r2SCAN meta-GGA gives TaV2Pt (Ama2) a single-crystal elastic constant C44 of 150 GPa, a single-crystal elastic constant C55 of 92.3 GPa and a single-crystal elastic constant C66 of 93.1 GPa. r2SCAN meta-GGA gives Y2AgZn3Al4 (P-4m2) a volume-normalised absorption cross-section of a small spherical particle in water over 400–700 nm of 13 μm²/μm³ and a volume-normalised absorption cross-section of a small spherical particle in water over 700–1350 nm of 5.7 μm²/μm³. r²SCAN+rVV10 with HSE06 band edges predicts that 1L-GaGeTe/1L-ZrNCl has a band offset CBM(GaGeTe) − CBM(ZrNCl) of 0.829 eV. HSE06 hybrid DFT gives RbScSeS (Pc) (2 + 2 superlattice) a heat of formation of -1.85 eV atom⁻¹. r²SCAN + SOC gives holes in MgZnSe2 (P3m1) a maximum power factor divided by relaxation time at room temperature of 6.9 ×10¹⁰ W/(m K² s), a maximum power factor divided by relaxation time at 600 K of 19 ×10¹⁰ W/(m K² s) and a maximum power factor divided by relaxation time at 900 K of 36 ×10¹⁰ W/(m K² s). r²SCAN shifted to the HSE06 gap gives ZrTiNi2Sn2 (Pm) a theoretical E_onset − Eg of 0.62 eV, a direct optical absorption onset E_onset at 10 μm⁻¹ of 1.41 eV, a direct optical absorption coefficient α at λ = 589 nm of 55 per μm and an ideal solar conversion efficiency of a 0.5 micron thick PV cell without phonon-assisted absorption of 11.3 %. r2SCAN meta-GGA predicts that Li2CuP (P63/mmc) has a minimum Cu–P interatomic distance of 2.31 Å and a shortest Li–Li distance of 2.55 Å. r2SCAN meta-GGA predicts that EuGdH4 (P4/mmm) has a Gd 4f PDOS per atom integrated over occupied states of 7.0, a Gd 4f-band center vs. EF (occupied states) of -5.74 eV, a H 1s PDOS per atom integrated over occupied states of 1.1 and a H 1s-band center vs. EF (occupied states) of -4.45 eV. DFT (PBEsol) gives C15 ZrZn2 a spin-resolved e-ph coupling parameter λ (minority spin) of 0.83 and a spin-resolved λtr for the minority channel of 0.87. DFT (PBEsol) gives Co2Ni2GeSi3 (Pm) a mean density of states in a window of roughly ±0.4 eV centred on EF of 0.358 states/eV per atom. r²SCAN+rVV10 predicts that La4BiSb2 (I-42d) has an electric field gradient Vzz at La of -4.66 ×10²¹ V/m², an EFG asymmetry parameter η at the La site of 0.32, a magnitude of e²qQ/h at the La site of 23.2 MHz, a highest La NQR frequency of 4.92 MHz, an electric field gradient Vzz at Bi of 13.7 ×10²¹ V/m² and an EFG asymmetry parameter η at the Bi site of 0.00. r2SCAN meta-GGA gives Ca6As2ON (P4/mmm) a single-crystal elastic constant C11 of 126 GPa, a single-crystal elastic constant C12 of 32.6 GPa, a single-crystal elastic constant C13 of 32.1 GPa, a single-crystal elastic constant C33 of 119 GPa, a single-crystal elastic constant C44 of 45.3 GPa and a single-crystal elastic constant C66 of 44.2 GPa. r²SCAN+rVV10 with HSE06 band edges gives a Va_Cd center in Cd4TeSe2S (I-42m) (in the growth that favours it most) a formation energy (charge +4, Fermi level at VBM) of 2.28 eV, a formation energy (charge +3, Fermi level at VBM) of 1.76 eV, a formation energy (charge +2, Fermi level at VBM) of 1.54 eV, a formation energy (charge +1, Fermi level at VBM) of 2.35 eV, a formation energy (charge 0, Fermi level at VBM) of 2.19 eV and a formation energy (charge -1, Fermi level at VBM) of 2.72 eV. HSE06 hybrid DFT gives YbI2 (Pnnm) (+5.4% shear strain between [001] and [100]) (remark: doubtful: two programs disagree under PBEsol; 4f levels left out) a theoretical lowest direct bandgap of 4.634 eV. r²SCAN+rVV10 predicts that a hexagonal YSi2(10-11)/WO3(001) junction has a shortest film–substrate distance of 1.66 Å and an interface dipole of -1.85 eV. r2SCAN meta-GGA predicts that Ga4AsPSb2 (I-4) has a volume per atom of 24.9 Å³/atom.